| Compound | Symmetry | Method | Result |
|---|---|---|---|
| monoclinic Cs2AsF5 | Cm | r2SCAN | density 4.41 g/cm³; energy above the lowest-energy combination of other phases 15 meV per atom; cohesive energy per atom 3.75 eV per atom |
| tetragonal tantalum titanium carbide TaTiC2 | P4/mmm | PET-OMAD-S (machine-learned potential) | arithmetic mean of the Voigt and Reuss shear moduli 171.0 GPa; modulus of elasticity (Hill average) 423.9 GPa; frequency of the highest optical mode at Γ in the computed cell 658.5 cm^-1; ΔE_mix vs. Fm-3m TaC and Fm-3m TiC -78.19 meV per atom; Hill-averaged Poisson ratio 0.239; polycrystalline longitudinal sound velocity 7.046 km/s |
| cubic Ti-Tc-Al compound Ti2TcAl | Fm-3m | PBEsol, Reuss's bound at 300 K | B_R (300 K, PBEsol) 165 GPa |
| tetragonal Ti-Rh compound Ti2Rh(103) | I4/mmm | PBE | E_vac − E_F 4.28 eV |